With r2SCAN with HSE06 band edges, we obtain for the oxygen self-interstitial in Ba2Ti4O9F2 (C2/m, no. 12) (remark: further charges may be stable) a number of unpaired electrons in the +3 charge state of 1, a number of unpaired electrons in the 0 charge state of 0.00 and a number of unpaired electrons in the -2 charge state of 0.00.

Calculations on a substitutional lithium impurity at the silver site (next to 3 Ag, 12 Au and 1 Sr) in SrAu8Ag3 (Cm, no. 8) (1 of 9 replaced) with MACE-MPA-0 (machine-learned potential) yield a substitution energy E_sub of -1.02 eV.

With DFT (r2SCAN), we obtain for Pb3Sn3SSe5 (P3m1, no. 156) an a-axis lattice constant of 4.278 angstrom and a lattice parameter c of 21.32 angstrom.

With evGW0@r2SCAN, we obtain for CdAgCl3 (P-31m, no. 162) a calculated VBM–CBM gap of 4.54 eV.

Calculations on a (110)-oriented surface of ordered CdTe0.75S0.25 (Pmn2_1, no. 31) (Te termination above Cd and Te, from the bulk band edges) with hybrid DFT (HSE06) yield a conduction band minimum below the vacuum level of 4.26 eV.

With DFT (r2SCAN), we obtain for HfCo2SiB (I4mm, no. 107) a magnitude of C_Q(B) of 0.302 MHz and a highest B NQR frequency of 0.151 MHz.

With DFT (LDA), we obtain for NaMgAsO4 (I-4, no. 82) (10 GPa) a calculated direct band gap of 4.330 eV.

With r2SCAN+rVV10, we obtain for an AlInP2(001) [zincblende (100)]/MgGeP2(001) junction, lattice match 2 a d_min across the interface of 2.34 angstrom.

Calculations on Cs2CrP3O10 (P2_1/c, no. 14) with r2SCAN+U yield an energy separation to the next valence band of the same spin of 0.04 eV.

Calculations on B6P2AsSb3 (P3m1, no. 156) with PET-OMat-S (machine-learned potential) yield a formation enthalpy of 0.20 eV atom⁻¹.

Calculations on potassium nitrate phase IV with DFT (r2SCAN) yield a hole effective mass along [010] of 10 m_e and an a-axis hole effective mass of 13 m_e.

Calculations on CsCr(SO4)2 (P-3, no. 147) with hybrid DFT (HSE06) yield a largest unsigned sphere-projected magnetic moment among chromium sites of 2.47 μB.

With r2SCAN+rVV10 shifted to the HSE06 gap, we obtain for NaZn2AlSe4 (I-42m, no. 121) a calculated absorption threshold measured from the band-gap energy of 0.12 eV, an energy at which direct absorption first reaches 10 per micrometre of 3.83 eV, a direct-transition absorption coefficient α(589 nm) of 0.00 per μm and a theoretical maximum power conversion efficiency of a 0.5 μm thick solar cell from direct absorption of 6.9 %.

With r2SCAN + spin-orbit coupling, we obtain for Cr8Rh (I4/mmm) a m_orb(Rh) for M ∥ a of -0.040 μB.

With DFT (r2SCAN), we obtain for Cs2LiIr(CN)6 (Fm-3m, no. 225) (remark: has imaginary modes) a most imaginary phonon frequency of -49 1/cm and a highest lattice vibrational frequency of 2243 1/cm.

With DFT (r2SCAN), we obtain for NbFeCoGa (F-43m) a modulus of rigidity of 100 GPa, an E-modulus of 252 GPa, a Poisson's ratio ν of 0.26, a crystal density of 8.73 g/cm^3, an inverse volume compressibility of 176 GPa and a universal anisotropy index (5G_V/G_R + K_V/K_R − 6) of 0.28.

With DFT-PBEsol, we obtain for Li3Ba2SrP3 (R32) (remark: doubtful) an average ε_∞ of 9.353 and a mean long-wavelength refractive index of 3.058.

Calculations on Cs2AlPu3O12 (R-3m, no. 166) with DFT (r2SCAN) yield an E_hull of 65 meV per atom, an energy of cohesion of 5.31 eV atom⁻¹, a crystal density of 6.73 g/cm^3 and a DFT+SOC formation energy of -2.693 eV atom⁻¹.

Calculations on O vacancy in Ba2YTaO6 (I4/m) (site 4e at 0 0 0.26, in the growth that favours it most) with r2SCAN with HSE06 band edges (remark: further charges may be stable) yield a formation energy (E_F = E_g/2) of -1.38 eV.

With DFT (r2SCAN), we obtain for a dilute Si dopant in BaAg2Sn2 (I4/mmm, no. 139) (remark: it replaces Sn; with a chemical potential of -0.35 eV for the replaced atom) a heat of solution with respect to the pure elemental solute of 0.09 eV.

With DFT (r2SCAN), we obtain for LaCo2Zn5 (Immm) an antiferromagnetic-to-paramagnetic transition temperature of 410 K, a magnetic transition temperature from mean-field theory (MFT) of 516 K, a magnon energy bandwidth of 333 meV and a maximum magnon velocity v_max of 66 km/s.

With DFT (r2SCAN), we obtain for SrLa2CuO5 (C2/m) a crystal density of 6.26 g/cm^3, a signed distance to the hull of all other phases (positive above) of 6 meV per atom and an energy of cohesion of 5.99 eV atom⁻¹.

With r2SCAN+U+rVV10, we obtain for RbKFe2Br8 (P-1, no. 2) an a-axis electron effective mass of 5.3 m_e and an electron effective mass along c of 49 m_e.

Calculations on a (0001)-oriented surface of WTeSe (P-6m2, no. 187) with r2SCAN+rVV10 yield a specific surface energy of 0.20 J/m^2.